- BaZrN2 (I-42d), C substituting for N, 25% C: mBJ M_tot per cell 1 μ_B, maximum local spin moment 0.347 μ_B
- CaFI on In2Se3-tet: HSE06 with r2SCAN's spin-orbit shift calculated bandgap of In2Se3-tet 1.50 eV, calculated bandgap of CaFI 5.25 eV